As2HfSn2Zr3 (space group P3m1, #156); r²SCAN-L; unit cell volume (8 atoms) 178.8 Å³
O3ScY (space group Ibca, #73); r²SCAN+rVV10; unit cell volume 1063 Å³; number of atoms in the cell 80
Pt2Ta (space group P-3m1, #164); r2SCAN; unit cell volume 97.38 Å³; number of formula units Z 2; volume per atom 16.23 Å³
Ag5NbSn2 (space group Pmm2, #25); MACE-MPA-0 (machine-learned potential); unit cell volume 154.6 Å³; number of formula units Z 1
Au3KS2 (space group C2/m, #12); PET-MAD-S 1.6 (machine-learned potential); unit cell volume 640.1 Å³; number of atoms in the cell 24
AsMg2P7 (space group P1, #1); PBEsol; unit cell volume (10 atoms) 197.7 Å³
SSbSc4SeTe (space group P2/m, #10); PET-OMAD-S (machine-learned potential); unit cell volume 169.8 Å³; number of formula units Z 1
hexagonal BaBr2; r2SCAN; unit cell volume (Z = 3) 308.6 Å³
In3Mg (space group Pm-3m, #221); r2SCAN; unit cell volume (4 atoms) 97.08 Å³
AsBi3Cr (space group P3, #143); r²SCAN+rVV10; unit cell volume 2265 Å³; number of formula units Z 16
MgSSe2Te3Zn5 (space group Pm, #6); SevenNet-l3i5+D3(BJ) (machine-learned potential); unit cell volume 305.4 Å³; number of atoms in the cell 12; volume per atom 25.45 Å³
Pb5Se3Te3Zn (space group P3m1, #156); HSE06; unit cell volume (Z = 1) 368.0 Å³; volume per atom 30.67 Å³
Ag2AlLaS4 (space group I-42m, #121); r2SCAN; unit cell volume 345.3 Å³; number of atoms in the cell 16; volume per atom 21.58 Å³
AcSi2Zn2 (space group I4/mmm, #139); r²SCAN+rVV10; unit cell volume 195.3 Å³; number of formula units Z 2
CaO2Sr (space group P4/mmm, #123); PBEsol; unit cell volume 69.01 Å³; number of atoms in the cell 4
AuIn2Sn2 (space group Fmm2, #42); PBEsol; unit cell volume (20 atoms) 477.4 Å³